r2SCAN meta-GGA run on tetragonal Au5 Ga1 Sr1 (100) (No. 119), 3.6 Å thick film finished: work function = 4.97 eV
r2SCAN+U run on orthorhombic Cu1 O3 Si1 (No. 36) finished: shear modulus = 41 GPa, Young's modulus = 91 GPa
r2SCAN meta-GGA run on monoclinic Co3 La2 O7 (111) (No. 4) finished: surface energy = 0.94 J/m²
r2SCAN meta-GGA run on orthorhombic Al8 Fe1 Rh2 (No. 71) finished: field gradient Vzz (Fe) = -3.82 ×10²¹ V/m², field gradient's asymmetry (Fe) = 0.04, field gradient Vzz (Rh) = -4.17 ×10²¹ V/m², field gradient's asymmetry (Rh) = 0.46
r2SCAN meta-GGA run on tetragonal Ca1 Ir1 Zn3 (No. 129) finished: shear modulus = 21.0 GPa, Young's modulus = 57.6 GPa, Poisson ratio = 0.37, density = 7.40 g/cm³, hydrostatic bulk modulus = 67.7 GPa, universal anisotropy index = 2.9
r2SCAN+rVV10 with HSE06 band edges run on Ba3SnTeS4 (Cmcm), Te vacancy, in the growth that favours it most (remark: further charges may be stable) finished: formation energy with Fermi level in mid gap = 0.90 eV
r2SCAN meta-GGA run on tetragonal Ge1 O4 Pt1 (No. 109) finished: volume = 10.2 Å³ per atom
r2SCAN+rVV10 run on rhombohedral ordered Mg₀.₇₅Zn₀.₂₅Br₂ (No. 166) finished: energy above hull = 14 meV/atom, cohesive energy = 3.10 eV/atom, density = 4.11 g/cm³
r2SCAN meta-GGA run on rhombohedral Cu1 Mg1 Ru2 Y4 (No. 166) finished: interband ε2 (3 eV) = 11, interband ε2 (5 eV) = 8.0
HSE06 hybrid DFT run on Cs2CoI4 (Pnma) finished: sizes of the largest moments within atomic spheres (Co) = 2.59 μB
r2SCAN meta-GGA run on Y2CuAuAl6 (P4mm) finished: resistivity at 300 K = 16.0 μΩ cm
HSE06 hybrid DFT run on ferroelectric orthorhombic HfO₂, complex of a substitutional lanthanum impurity at the hafnium site and a substitutional silicon impurity at the hafnium site finished: net spin moment (charge 0) = 1 μB, net spin moment (charge -1) = 0 μB
r2SCAN+rVV10 run on ZrO₂(001) [P4₂/nmc] on top of Cu₂CdSnS₄(001) [I4̄2m] finished: work of separation = 0.336 J/m², shortest distance across = 2.14 Å, interface dipole = -0.357 eV
r2SCAN meta-GGA run on K2PdS (Cmcm) finished: net magnetic moment = 0.00 μB per atom
r2SCAN with the coupling to phonons run on orthorhombic Al1 Li1 (No. 51), spin-orbit: if heavy finished: Sommerfeld coefficient γ in r2SCAN, with any correction for spin-orbit coupling = 1.11 mJ/(mol K²)
r2SCAN+rVV10 run on Ag2AuSnTe4 (I-42m) finished: electrons per atom (filled shells, Sn 5p) = 2.2, electrons per atom (filled shells, Te 5s) = 1.8, band centre from the Fermi level (filled shells, Te 5s) = -11.41 eV, electrons per atom (filled shells, Te 5p) = 4.5, band centre from the Fermi level (filled shells, Te 5p) = -2.79 eV
r2SCAN+rVV10 run on orthorhombic Au1 Ba1 La1 Te3 (No. 62) finished: energy above hull = 0.0 meV/atom, cohesive energy = 4.49 eV/atom, density = 7.05 g/cm³, formation energy with spin-orbit coupling = -1.519 eV/atom
r2SCAN+U run on tetragonal O3 Pb1 V1 (No. 99) finished: density = 7.42 g/cm³, energy above competing phases = 15 meV/atom
r2SCAN+rVV10 run on orthorhombic Ga1 Ge1 P1 Sr2 (No. 36) finished: density = 4.27 g/cm³, energy above competing phases = 22 meV/atom, cohesive energy = 3.80 eV/atom, states at Fermi level = 0.06 per eV per atom
r2SCAN+rVV10 run on CdS(100) [F4̄3m] on top of SnSe(010) [Cmcm] finished: work of separation = 0.47 J/m², shortest distance across = 2.84 Å, interface dipole = 0.48 eV
r2SCAN+rVV10 run on orthorhombic Cs1 H1 Pd1 (No. 63) finished: formation energy = -0.28 eV per atom
r2SCAN+U run on monoclinic O6 Si2 W1 (No. 15) (remark: has imaginary modes) finished: most imaginary phonon frequency = -13 cm-1, highest phonon frequency = 1212 cm-1, highest longitudinal phonon frequency at gamma = 1212 cm-1
HSE06 hybrid DFT run on trigonal Cd1 Cu2 F9 Tl3 (No. 164) finished: calculated band gap = 3.20 eV
r2SCAN+rVV10 run on monoclinic La1 Na3 Se6 Y2 (No. 12) finished: elastic constant (C44) = 24.5 GPa, elastic constant (C55) = 24.6 GPa, elastic constant (C66) = 33.6 GPa, elastic constant (C15) = -5.5 GPa, elastic constant (C25) = 5.3 GPa, elastic constant (C35) = -0.1 GPa